Calculated properties

Q: What does GGA-PBEsol give for CmO2 (Fm-3m)?
A: The unit cell volume is 153.3 Å³ and the number of atoms in the cell is 12.

Q: What does r²SCAN give for Bi2Sc3S (Immm)?
A: The volume of the conventional unit cell is 287.0 Å³, the number of atoms in the cell is 12 and the volume per atom is 23.92 Å³.

Task: estimate the GGA-PBE result for C14 Laves phase NbFe2 (P63/mmc).
Answer: unit cell volume 157.1 Å³, number of formula units Z 4 and volume per atom 13.09 Å³

Q: What does MACE-MPA-0 (machine-learned potential) give for AlGa2SbAs2 (P3m1)?
A: The volume of the conventional unit cell is 154.6 Å³ and the number of atoms in the cell is 6.

Q: What does r²SCAN give for ZnMg2Se2S (Cmc2_1)?
A: The unit cell volume is 572.9 Å³ and the number of formula units Z is 4.

Task: estimate the DFT-LDA result for Nb2Ta5 (R-3m).
Answer: conventional cell volume (hexagonal axes) 362.6 Å³, number of atoms in the cell 21 and volume per atom 17.26 Å³

Q: What does PET-OMat-S (machine-learned potential) give for SnGe5C2 (Pmm2)?
A: The unit cell volume is 149.1 Å³ and the number of formula units Z is 1.

Task: estimate the GGA-PBEsol result for In4GaAs5 (R3m).
Answer: conventional cell volume (hexagonal axes) 814.4 Å³ and number of formula units Z 3